First-principles data

- Mn2Ga2S5 [P-3m1]: Boltzmann equation in r²SCAN+rVV10 wave-like tunneling fraction of the lattice thermal conductivity at 300 K from the Boltzmann transport equation with r2SCAN 3.21 %, mean relative phonon linewidth at 300 K (dispersion-corrected r2SCAN) 3.4 %
- SmTiO3Cl [C2/m]: r²SCAN shifted to the HSE06 gap n_∞ 2.01, optical dielectric constant 4.06, index of refraction n for 589 nm light 2.06, optical birefringence (λ → ∞) 0.040, Δn at 589 nm 0.046, Abbe number V_d 31
- Ca₃Sb₂S₄Te₂ [R3̄m], +0.75% biaxial strain in the (0001) plane: r²SCAN+D3(BJ) theoretical bandgap energy 1.24 eV
- BaSr₅S₆ [C2/m], electron carriers: HSE06 + spin-orbit coupling Seebeck coefficient at 300 K and a carrier concentration of 1e+18 cm⁻³ -495 μV K⁻¹, Seebeck coefficient at 300 K and a carrier concentration of 1e+19 cm⁻³ -299 μV K⁻¹, Seebeck coefficient at 300 K and a carrier concentration of 1e+20 cm⁻³ -125 μV K⁻¹, Seebeck coefficient at 300 K and a carrier concentration of 1e+21 cm⁻³ -28 μV K⁻¹